When Sn₃In₅Ni₄ in P4̄3m is calculated with PBEsol+DMFT (remark: doubtful: the k-mesh, or the interpolation on it, may be too coarse), the γ is 8.14 mJ/(mol K²).